According to DFT (r2SCAN), Mn3Fe3(PO4)4 in P21 has a TDDFT absorption depth at 30.4 nm of 19.0 nm, a TDDFT absorption depth at 58.4 nm of 7.1 nm, a reflectivity at 30.4 nm (TDDFT) of 0.84 % and a reflectivity at 58.4 nm (TDDFT) of 11.2 %.